DFT results

At the PET-OMat-S (machine-learned potential) level, NbMoPt6 (P-6m2, #187) shows a volume of the unit cell of 126.0 Å³ and a number of atoms in the cell of 8.
According to PBEsol, Pd2Zn3 (P-3m1, #164) has a volume of the unit cell of 77.95 Å³ and a number of formula units Z of 1.
At the r2SCAN level, NaPaP2 (R-3m, #166) shows a unit cell volume (hexagonal axes, 12 atoms) of 291.8 Å³.
At the r2SCAN level, EuMgF4 (Cmcm) shows a unit cell volume (24 atoms) of 308.9 Å³.
At the r2SCAN level, Sc2Mg3Tl3 (P4/mmm) shows a volume of the conventional unit cell of 183.0 Å³ and a number of atoms in the cell of 8.
According to MACE-MPA-0+D3(BJ) (machine-learned potential), AlScGe2O7 (C2, #5) has a volume of the unit cell of 253.1 Å³ and a number of formula units Z of 2.
According to r2SCAN, LaNi (Cmcm) has a unit-cell volume (8 atoms) of 181.9 Å³.
At the HSE06 level, Cu2ZnGeTeSe3 (P1) shows a unit cell volume of 187.4 Å³ and a number of formula units Z of 1.
At the HSE06 level, Y2NiGe (Amm2, #38) shows a cell volume V (8 atoms) of 173.8 Å³.
At the MEAM (force field) level, 15R-SiC (R3m, #160) shows a cell volume (hexagonal axes, Z = 15) of 310.6 Å³ and a volume per atom of 10.35 Å³.
At the PBEsol level, Nb2Ti2GeSi (P4mm) shows a cell volume of 94.08 Å³, a number of atoms in the cell of 6 and a volume per atom of 15.68 Å³.
At the PBEsol level, MgAl2O4 spinel shows a volume of the conventional unit cell of 532.5 Å³ and a number of formula units Z of 8.